DFT results

TaRuAu (I4mm) by r²SCAN+rVV10+SOC => unit cell volume (6 atoms) 96.52 Å³
W4BO (I-4m2) by GGA-PBE => volume of the unit cell 152.5 Å³, number of atoms in the cell 12
SrCu2Zn (R3m) by r²SCAN => unit cell volume (hexagonal axes) 247.9 Å³, number of atoms in the cell 12, volume per atom 20.66 Å³
ordered Zn0.75Cd0.25S (P-43m) by GGA-PBE => cell volume (8 atoms) 171.9 Å³
lanthanum trialuminide (LaAl3) (Pm-3m) by HISS => volume of the conventional unit cell 86.96 Å³, number of formula units Z 1
KZrAsO5 (C2/c) by optPBE-vdW => unit cell volume (Z = 4) 480.9 Å³
copper (Cu) by r²SCAN+rVV10 => unit-cell volume (4 atoms) 45.42 Å³
hexagonal Ni3In by mBEEF (remark: doubtful) => conventional cell volume 101.2 Å³, number of formula units Z 2
cubic lead hafnate (Pm-3m) by GGA-PBEsol => cell volume (Z = 1) 70.17 Å³
thortveitite-type indium germanate (C2/m) by r²SCAN => conventional cell volume 286.4 Å³, number of atoms in the cell 22
ordered Ga0.8Al0.2Sb (I-4m2) by optB88-vdW => volume of the unit cell 609.4 Å³, number of atoms in the cell 20
ZrTiSi (I4/mmm) by HSE => unit cell volume (Z = 4) 208.9 Å³